## orthorhombic PtGe
PBEsol results
conventional cell volume: 129.4 Å³
number of atoms in the cell: 8

## monoclinic Ce3YRh4P4 (#5)
PET-OMat-S (machine-learned potential) results
unit cell volume: 460.0 Å³
number of formula units Z: 2

## PbTiO4 (Cmmm)
PBE results
unit-cell volume (Z = 2): 153.0 Å³
volume per atom: 12.75 Å³

## orthorhombic EuMg2Ge2 (#69)
PET-OMat-S (machine-learned potential) results
conventional cell volume: 457.3 Å³
number of atoms in the cell: 20

## Ca2ZnN2 (I4/mmm)
PET-MAD-S 1.6 (machine-learned potential) results
conventional cell volume (10 atoms): 159.4 Å³

## Ba6Au3SbAs2 (Immm)
r2SCAN+D4 results
conventional cell volume (Z = 2): 778.5 Å³

## orthorhombic NiAsSe (#31)
r2SCAN results
volume of the unit cell: 102.7 Å³
number of formula units Z: 2
volume per atom: 17.12 Å³

## tetragonal NaPb (#123)
optB88-vdW results
remark: doubtful: it relaxed to a cell whose proportions differ from the given one's by over 8%
unit cell volume (Z = 1): 59.07 Å³
volume per atom: 29.53 Å³

## BaZr2TaC2N2 (R-3m)
r2SCAN results
cell volume V (hexagonal axes): 330.7 Å³
number of atoms in the cell: 24

## monoclinic Ba2BiTaO6
PBEsol results
unit cell volume (Z = 2): 311.0 Å³

## Pt6SnPb (P4/mmm)
vdW-DF2 results
cell volume V: 154.1 Å³
number of atoms in the cell: 8
volume per atom: 19.26 Å³

## orthorhombic MgPt4Al3 (#51)
r2SCAN results
unit-cell volume (Z = 2): 233.6 Å³

## rhombohedral Ga3Al2P4As (#160)
r2SCAN results
volume of the unit cell (hexagonal axes): 624.5 Å³
number of formula units Z: 3

## trigonal MgTiF6 (#163)
PET-MAD-S 1.6 (machine-learned potential) results
unit cell volume (16 atoms): 194.0 Å³

## trigonal In4GaAlAs6 (#156)
MACE-MPA-0 (machine-learned potential) results
volume of the unit cell (12 atoms): 331.6 Å³
volume per atom: 27.64 Å³

## tetragonal MgO (#123)
rev-vdW-DF2 results
unit cell volume: 32.11 Å³
number of atoms in the cell: 2

## monoclinic CsTl3Sn4S6 (#4)
r2SCAN+rVV10 results
volume of the unit cell: 816.2 Å³
number of formula units Z: 2

## orthorhombic Nb2RuIrO8 (#44)
TM results
conventional cell volume: 272.8 Å³
number of atoms in the cell: 24

## orthorhombic HgW4S8 (#38)
r2SCAN results
unit-cell volume: 667.2 Å³
number of atoms in the cell: 26

## orthorhombic Mg2HgZnTe2S2 (#42)
r2SCAN results
volume of the unit cell: 876.7 Å³
number of atoms in the cell: 32

## rhombohedral BiSbTe3 (#160)
PET-MAD-S 1.6+D3(BJ) (machine-learned potential) results
unit-cell volume (hexagonal axes): 508.6 Å³
number of atoms in the cell: 15
volume per atom: 33.91 Å³

## monoclinic BaPbHgO2Br2 (#8)
r2SCAN+rVV10 results
unit cell volume: 343.3 Å³
number of atoms in the cell: 14

## tetragonal ZnAlGaSe4 (#82)
PET-MAD-S 1.6 (machine-learned potential) results
volume of the unit cell: 339.3 Å³
number of formula units Z: 2

## tetragonal Ni3Pt4Cu (#123)
HSE06 results
remark: doubtful
unit cell volume (Z = 1): 108.7 Å³
volume per atom: 13.59 Å³